First-principles data

RbInH2 (space group Pnma) | r2SCAN | Rb 4p orbital occupancy per atom 6.0 | occupied Rb 4p band centre relative to the VBM -12.13 eV | In 5s orbital occupancy per atom 1.1 | occupied In 5s band centre relative to the VBM -6.06 eV | In 5p orbital occupancy per atom 2.3 | occupied In 5p band centre relative to the VBM -2.42 eV
Nd(NH2SO3)3·2H2O (space group P-1) | r2SCAN+rVV10 | Nd 5d orbital occupancy per atom 1.1 | occupied Nd 5d band centre relative to the VBM -4.13 eV | N 2p orbital occupancy per atom 4.2 | occupied N 2p band centre relative to the VBM -4.14 eV | H 1s orbital occupancy per atom 0.4 | occupied H 1s band centre relative to the VBM -6.51 eV
Sr2AgGe (space group Fm-3m) | r2SCAN | Ag 4d orbital occupancy per atom 9.9 | band center ε_4d − EF of occupied Ag states -4.59 eV | Ge 4s orbital occupancy per atom 1.7 | band center ε_4s − EF of occupied Ge states -7.49 eV | Ge 4p orbital occupancy per atom 4.0 | band center ε_4p − EF of occupied Ge states -0.99 eV
YPt4ZnAl2 (space group R-3m) | r2SCAN | Al 3p orbital occupancy per atom 2.3 | band center ε_3p − EF of occupied Al states -3.99 eV
Sc6IrSn2 (space group P-62m) | r2SCAN | Sn 5p orbital occupancy per atom 3.4 | band center ε_5p − EF of occupied Sn states -2.35 eV
InV4Te8 (space group F-43m) | r2SCAN+rVV10 | In 5s orbital occupancy per atom 1.1 | band center ε_5s − EF of occupied In states -6.58 eV | In 5p orbital occupancy per atom 1.8 | V 3d orbital occupancy per atom 3.8 | band center ε_3d − EF of occupied V states -1.71 eV | Te 5s orbital occupancy per atom 1.8
SrCuVTe3 (space group P21/m) | r2SCAN+rVV10 | Te 5p orbital occupancy per atom 4.9 | band center ε_5p − EF of occupied Te states -2.77 eV
Hf6AgAs2 (space group P-62m) | r2SCAN | Hf 5d orbital occupancy per atom 3.1 | band center ε_5d − EF of occupied Hf states -1.97 eV | Ag 4d orbital occupancy per atom 9.5 | band center ε_4d − EF of occupied Ag states -6.34 eV | As 4s orbital occupancy per atom 1.5 | band center ε_4s − EF of occupied As states -12.04 eV
Cs4V2O7 (space group C2/m) | r2SCAN | Cs 5p orbital occupancy per atom 5.9 | occupied Cs 5p band centre relative to the VBM -6.54 eV | V 3d orbital occupancy per atom 3.0 | occupied V 3d band centre relative to the VBM -2.48 eV | O 2p orbital occupancy per atom 4.9 | occupied O 2p band centre relative to the VBM -1.48 eV
Ba2SbAs2 (space group P4/mbm) | r2SCAN+rVV10 | Ba 5p orbital occupancy per atom 6.0 | band center ε_5p − EF of occupied Ba states -13.82 eV | Sb 5s orbital occupancy per atom 1.8 | band center ε_5s − EF of occupied Sb states -8.94 eV | Sb 5p orbital occupancy per atom 3.8 | band center ε_5p − EF of occupied Sb states -2.20 eV
ordered RhSb0.5As0.5 (space group Pmn21) | r2SCAN | As 4s orbital occupancy per atom 1.7 | band center ε_4s − EF of occupied As states -12.12 eV | As 4p orbital occupancy per atom 3.3 | band center ε_4p − EF of occupied As states -4.74 eV
BaAgIn (space group C2/m) | r2SCAN | In 5p orbital occupancy per atom 2.7 | band center ε_5p − EF of occupied In states -1.74 eV
Ca3Ga4Al4 (space group Immm) | r2SCAN | Ga 4s orbital occupancy per atom 1.2 | band center ε_4s − EF of occupied Ga states -6.81 eV | Ga 4p orbital occupancy per atom 2.7 | band center ε_4p − EF of occupied Ga states -2.77 eV | Al 3p orbital occupancy per atom 2.2 | band center ε_3p − EF of occupied Al states -3.81 eV
As16Te3 (space group R-3m) | r2SCAN+rVV10 | As 4s orbital occupancy per atom 1.8 | band center ε_4s − EF of occupied As states -11.26 eV | As 4p orbital occupancy per atom 3.2 | band center ε_4p − EF of occupied As states -4.27 eV | Te 5s orbital occupancy per atom 1.9 | band center ε_5s − EF of occupied Te states -11.76 eV
YCu2 (space group P6/mmm) | r2SCAN | Y 4d orbital occupancy per atom 2.2 | band center ε_4d − EF of occupied Y states -2.37 eV | Cu 3d orbital occupancy per atom 9.7 | band center ε_3d − EF of occupied Cu states -3.26 eV
VMo2Rh9 (space group P4/mmm) | r2SCAN | V 3d orbital occupancy per atom 3.7 | band center ε_3d − EF of occupied V states -2.55 eV | Mo 4d orbital occupancy per atom 5.0 | band center ε_4d − EF of occupied Mo states -3.54 eV | Rh 4d orbital occupancy per atom 8.2 | band center ε_4d − EF of occupied Rh states -3.37 eV
YScAl6 (space group P-6m2) | r2SCAN | Y 4d orbital occupancy per atom 2.6 | band center ε_4d − EF of occupied Y states -2.32 eV | Sc 3d orbital occupancy per atom 2.0 | band center ε_3d − EF of occupied Sc states -1.84 eV | Al 3p orbital occupancy per atom 2.1 | band center ε_3p − EF of occupied Al states -3.39 eV
Ba2ScPt7As3 (space group I-4m2) | r2SCAN | Ba 5p orbital occupancy per atom 6.0 | band center ε_5p − EF of occupied Ba states -12.94 eV | Sc 3d orbital occupancy per atom 1.7 | band center ε_3d − EF of occupied Sc states -3.15 eV | Pt 5d orbital occupancy per atom 9.0 | band center ε_5d − EF of occupied Pt states -3.26 eV
lutetium niobate (space group C2/m) | r2SCAN | O 2p orbital occupancy per atom 4.9 | occupied O 2p band centre relative to the VBM -2.00 eV
Y3ZnGa3Sn2 (space group P-62m) | r2SCAN | Ga 4p orbital occupancy per atom 2.3 | band center ε_4p − EF of occupied Ga states -3.42 eV | Sn 5s orbital occupancy per atom 1.2 | band center ε_5s − EF of occupied Sn states -7.98 eV | Sn 5p orbital occupancy per atom 2.9 | band center ε_5p − EF of occupied Sn states -2.86 eV
La2Ru2Zn (space group C2/c) | r2SCAN | La 5d orbital occupancy per atom 2.3 | band center ε_5d − EF of occupied La states -2.18 eV | La 4f orbital occupancy per atom 0.3 | band center ε_4f − EF of occupied La states -1.56 eV | Ru 4d orbital occupancy per atom 7.5 | band center ε_4d − EF of occupied Ru states -1.89 eV
Ni6AlB2 (space group Immm) | r2SCAN | Ni 3d orbital occupancy per atom 8.8 | band center ε_3d − EF of occupied Ni states -2.30 eV | Al 3p orbital occupancy per atom 2.4 | band center ε_3p − EF of occupied Al states -4.53 eV | B 2p orbital occupancy per atom 2.7 | band center ε_2p − EF of occupied B states -5.42 eV
HfZrCuZn (space group P4mm) | r2SCAN | Hf 5d orbital occupancy per atom 3.4 | band center ε_5d − EF of occupied Hf states -2.13 eV | Zr 4d orbital occupancy per atom 3.4 | band center ε_4d − EF of occupied Zr states -1.67 eV | Cu 3d orbital occupancy per atom 9.6 | band center ε_3d − EF of occupied Cu states -3.39 eV
thorium monoselenide (space group Fm-3m) | r2SCAN+rVV10 | Th 6d orbital occupancy per atom 2.8 | Th 5f orbital occupancy per atom 0.7 | band center ε_5f − EF of occupied Th states -1.86 eV | Se 4p orbital occupancy per atom 4.2 | band center ε_4p − EF of occupied Se states -5.15 eV
TlSr2AtO6 (space group R3) | r2SCAN | Tl 6s orbital occupancy per atom 0.8 | occupied Tl 6s band centre relative to the VBM -6.16 eV | Tl 6p orbital occupancy per atom 0.7 | occupied Tl 6p band centre relative to the VBM -3.79 eV | At 6p orbital occupancy per atom 2.0 | occupied At 6p band centre relative to the VBM -5.90 eV
YbZn2Sb2 (space group P-3m1) | r2SCAN+rVV10 | Yb 5d orbital occupancy per atom 1.9 | Yb 4f orbital occupancy per atom 13.9 | band center ε_4f − EF of occupied Yb states -0.29 eV | Zn 3d orbital occupancy per atom 10 | band center ε_3d − EF of occupied Zn states -8.11 eV | Sb 5s orbital occupancy per atom 1.6
NdPdCd2 (space group Cmcm) | r2SCAN | Nd 5d orbital occupancy per atom 2.6 | band center ε_5d − EF of occupied Nd states -2.14 eV | Pd 4d orbital occupancy per atom 9.4 | band center ε_4d − EF of occupied Pd states -3.21 eV | Cd 4d orbital occupancy per atom 9.9 | band center ε_4d − EF of occupied Cd states -9.01 eV
ScIn2Sn (space group P4/mmm) | r2SCAN | Sn 5s orbital occupancy per atom 1.5 | band center ε_5s − EF of occupied Sn states -7.18 eV | Sn 5p orbital occupancy per atom 2.6 | band center ε_5p − EF of occupied Sn states -3.34 eV
Sr5SnGe2 (space group I4/mcm) | r2SCAN | Sn 5s orbital occupancy per atom 1.7 | band center ε_5s − EF of occupied Sn states -6.52 eV | Sn 5p orbital occupancy per atom 4.4 | band center ε_5p − EF of occupied Sn states -1.04 eV | Ge 4s orbital occupancy per atom 1.6 | band center ε_4s − EF of occupied Ge states -7.54 eV
LiYb2Fe2N3 (space group C2/c) | r2SCAN | N 2p orbital occupancy per atom 4.2 | band center ε_2p − EF of occupied N states -4.52 eV
Sr4NiRh2C5 (space group C2/m) | r2SCAN | Ni 3d orbital occupancy per atom 8.8 | band center ε_3d − EF of occupied Ni states -1.63 eV | Rh 4d orbital occupancy per atom 8.4 | band center ε_4d − EF of occupied Rh states -2.42 eV | C 2p orbital occupancy per atom 3.4 | band center ε_2p − EF of occupied C states -4.57 eV
TaNbCAs (space group P-6m2) | r2SCAN | As 4s orbital occupancy per atom 1.5 | band center ε_4s − EF of occupied As states -12.19 eV | As 4p orbital occupancy per atom 3.6 | band center ε_4p − EF of occupied As states -4.26 eV